Calculated properties

| Compound | Space group | Method | Energy width ΔE of the hyperbolic window [eV] | Average interband dielectric loss factor ε″ over the 800–2500 nm band |
|---|---|---|---|---|
| CoLaSn3 | I4mm, no. 107 | DFT-r2SCAN | 0.00 | 35 |
| GaHf | I4_1/amd, no. 141 | DFT-r2SCAN | 0.00 | 29 |
| BaMgAg2In | I-4m2 | DFT-r2SCAN | 0.00 | 39 |
| Mg7Pd | R-3m | DFT-r2SCAN | 0.00 | 45 |
| CaRh2Y | P4/mmm, no. 123 | DFT-r2SCAN | 0.00 | 25 |
| AlMgPt4Sc2 | P4/mmm, no. 123 | DFT-r2SCAN | 0.00 | 34 |
| Ni3Zn | Pmmn, no. 59 | DFT-r2SCAN | 0.00 | 45 |
| Ca2AgAu2Zn | Ibam | DFT-r2SCAN | 0.00 | 28 |